{"compound": "WPo3O9", "space_group": "P63, no. 173", "method": "an optimally tuned hybrid (PBE-based, with a spin-orbit correction)", "computed Eg,dir − Eg,fund (OT hybrid functional) [eV]": 0.23}
{"compound": "CaTiN2", "space_group": "Pmmn, no. 59", "method": "an optimally tuned hybrid (PBE-based)", "computed Eg,dir − Eg,fund (OT hybrid functional) [eV]": 0.00, "tuned short-range exact-exchange admixture [%]": 17.0, "spread Ω of the Wannier function used in the optimal tuning [Å²]": 1.75}